DFT results

crystal; space group; system; functional; result
AlSrSi₂; P3̄m1; -; r²SCAN; bulk elastic modulus 60 GPa
W₃VN₄; Pmm2; neutral missing nitrogen atom (next to 2 V and 4 W), 32-atom cell, μi = μi(pure element); PET-OMat-S (machine-learned potential); formation energy 1.2 eV